DFT results

1. SnPb3S4 (space group R-3m): HISS volume per atom 25.9 Å3/atom
2. CuLaSrSe3 (space group Pnma): r2SCAN+rVV10 shifted to the HSE06 gap long-wavelength index of refraction 2.58, high-frequency dielectric constant 6.65, RI at 589 nm 2.84, birefringence Δn at long wavelengths 0.071, refractive-index anisotropy at 589 nm 0.028, lowest photon energy with direct absorption coefficient α_dir ≥ 1 μm⁻¹ 2.36 eV
3. In3PTe3 (space group Pmn21): hybrid DFT (HSE06) calculated electronic band gap 0.58 eV
4. WLa3O6Cl3 (space group P63/m): DFT (r2SCAN) me* in the ab plane 25 m_0, electron effective mass along the c axis 2.5 m_0
5. TiCuLa2O6 (space group P21/c): DFT (r2SCAN) DOS effective mass md* of the conduction band 4.0 m_0, effective density of states in the conduction band at room temperature 2e+20 per cm³, energy separation to the next conduction band of the same spin 0.00 eV, mh 1.3 m_0, mh* (DOS) 2.7 m_0, effective density of states in the valence band at room temperature 1.1e+20 per cm³
6. rutile TiO2 (space group P42/mnm), Rh on Ti's site: hybrid DFT (HSE06) ZPL energy for electron capture by the 0 charge state 2.23 eV, Franck-Condon shift dFC for capture of an electron by a center of charge 0 0.70 eV, ⟨ħω⟩ (e⁻ capture, initial q = 0) 85 meV, lower bound on the HR factor for electron capture at charge 0 8.3, classical barrier height Eb for radiationless electron capture at defect charge 0 0.83 eV, photoluminescence peak energy for radiative recombination of a conduction-band electron with the defect in charge state 0 1.53 eV
7. MnTiH (space group P4/mmm), double counting: fixed, bands: r2scan, kelvin: 600: r2SCAN+DMFT at 600 K with a fixed double counting, paramagnetic charge gap of the paramagnetic DMFT solution 0.0 eV, largest unscreened (instantaneous) local moment along one axis within DMFT 2.53 μB
8. chalcopyrite MgSiN2, (102) surface plane: DFT (r2SCAN) specific surface energy 2.38 J m-2